| Compound | Symmetry | System | Functional | Result |
|---|---|---|---|---|
| V₃GaH₂ | Ama2 | - | r2SCAN | density 6.33 g/cm³; energy above competing phases -28 meV/atom; cohesive energy 3.89 eV/atom; states at Fermi level 0.26 per eV per atom |
| CuNi₂O₃ | C2/c | - | r2SCAN+U | largest atomic moment 1.64 μB; magnetisation 0.00 T |
| TlPb | - | (11-20) surface slab, about 10 Å thick ({110} on the underlying cubic axes), with Sn for the outermost Pb | LDA | density of states within about 0.2 eV of the Fermi level 0.442 states/eV per atom |
| A15 Mo₃Ga | Pm-3n | - | PBEsol | electron-phonon coupling constant λ 0.437; electrons' mean free path at 300 K 5.848 nm |
| Mo₂RuCu | P4mm | - | PET-OMat-S (machine-learned potential) | volume 14.4 Å³/atom |
| CsCl-type TaMo | - | - | PBEsol | density 14.10 g/cm³; mean distance to the nearest neighbour 2.767 Å; lattice constant a 3.195 Å; mean distance from the Ta site to its 8 nearest neighbours 2.767 Å |
| AsP | P2₁3 | - | r2SCAN | density 4.03 g/cm³; cohesive energy 3.04 eV/atom |
| C15 TaV₂ | - | - | PBE | density of states within about 0.2 eV of the Fermi level 1.343 states/eV per atom |
| SiC: 4H-SiC with 2 C, 1 F and 1 N added, in charge state +1, structure f2a7f3 | - | - | PBEsol | energy from the start -1.80 eV |
| Tl₂NaRhF₆ | Fm-3m | - | r2SCAN | calculated smallest direct gap 2.369 eV |
| Ni₄ZnGaP₂ | Pm | no spin | r2SCAN | shear modulus 70 GPa; Young's modulus 182 GPa |
| CsAgBr₃ | Cmc2₁ | - | r2SCAN | formation energy -1.08 eV/atom |